At the PBEsol level, Cu2GeSe2Te (space group Imm2) shows a conventional cell volume of 272.9 Å³ and a number of atoms in the cell of 12.

At the r2SCAN+rVV10 level, CsO3Pa (space group C2/m) shows a unit-cell volume (Z = 8) of 864.4 Å³.

According to SCAN+rVV10, CrNb5 (space group P4/mmm) has a unit cell volume (Z = 1) of 99.96 Å³.

At the r2SCAN+rVV10 level, BiHg2KRbSb (space group P3m1) shows a volume of the unit cell (6 atoms) of 213.8 Å³.

According to PBE, Au2FeNi (space group P4/mmm) (remark: not the ground state) has a cell volume of 59.52 Å³ and a number of formula units Z of 1.

According to SG4, Nb2VRh (space group P4/mmm) has a unit-cell volume (Z = 1) of 61.61 Å³.

At the PBEsol level, AlLaO6Sc2 (space group R3) shows a volume of the unit cell (hexagonal axes) of 341.8 Å³ and a number of atoms in the cell of 30.

At the PBEsol level, GeIn2O7Si (space group Cm) shows a cell volume of 274.5 Å³ and a number of formula units Z of 2.

According to r2SCAN+rVV10, C15H19NO3 (space group P21) has a volume of the conventional unit cell (Z = 2) of 627.8 Å³ and a volume per atom of 8.260 Å³.

At the r2SCAN level, Al2CoHf6 (space group P-62m) shows a conventional cell volume (Z = 1) of 174.4 Å³ and a volume per atom of 19.38 Å³.

According to PBEsol, Cl6GeLiNaPb (space group R3) has a cell volume (hexagonal axes, 30 atoms) of 760.0 Å³ and a volume per atom of 25.33 Å³.

At the PET-OMAD-S (machine-learned potential) level, La2SnY (space group P4/mmm) shows a cell volume V (Z = 1) of 114.6 Å³ and a volume per atom of 28.65 Å³.

At the r2SCAN+rVV10 level, CaCo2NiO6 (space group Pnma) shows a volume of the unit cell of 760.8 Å³ and a number of atoms in the cell of 80.

According to PBE, B6LiTa3 (space group Amm2) has a unit-cell volume (Z = 2) of 197.4 Å³.

At the r2SCAN level, Bi2InTl (space group I-42d) shows a unit cell volume of 637.9 Å³, a number of atoms in the cell of 16 and a volume per atom of 39.87 Å³.

According to r2SCAN, LiO4Ti2 (space group Imm2) has a cell volume of 138.6 Å³, a number of atoms in the cell of 14 and a volume per atom of 9.900 Å³.

According to PET-MAD-S 1.6 (machine-learned potential), NbO6Sr2Ti (space group P4/mmm) has a unit cell volume of 125.9 Å³ and a number of atoms in the cell of 10.

At the r2SCAN level, MgNiSc (space group Cmcm) shows a cell volume V (Z = 4) of 222.8 Å³ and a volume per atom of 18.57 Å³.

According to r2SCAN+rVV10, barite-type barium selenate has a volume of the unit cell (Z = 4) of 371.3 Å³.

According to SevenNet-l3i5 (machine-learned potential), C2TaV2 (space group Immm) has a unit cell volume (10 atoms) of 114.8 Å³.

According to r2SCAN, InOSc (space group R-3m) has a unit cell volume (hexagonal axes, Z = 6) of 317.3 Å³.

At the r2SCAN+U level, Ca4Ni3V(P2O7)4 (space group P1) shows a cell volume V of 501.6 Å³ and a number of formula units Z of 1.

At the r2SCANh level, Be2N2Zn (space group R-3m) shows a volume of the conventional unit cell (hexagonal axes) of 132.4 Å³ and a number of formula units Z of 3.

According to r2SCAN, F8InNa2Pu (space group Pmmm) has a conventional cell volume of 158.4 Å³ and a number of formula units Z of 1.